Simulation summary

formula & symmetry & system & theory & result \\
\hline
sodium indium iodide NaIn$_2$I$_3$ & Immm, no. 71 & -1.5% biaxial strain parallel to (010) & r²SCAN & lattice constant a 4.652 Å; lattice constant b 6.881 Å; lattice constant c 14.53 Å; density 4.522 g/cm³; mean distance to the nearest neighbour 3.282 Å; shortest distance from Na to its first shell of neighbours 3.185 Å \\
Y$_2$Ir$_2$Ag intermetallic & Immm, no. 71 & - & r²SCAN & wavelength (dip in reflectance) 450 nm; reflectance (dip in reflectance) 43 % \\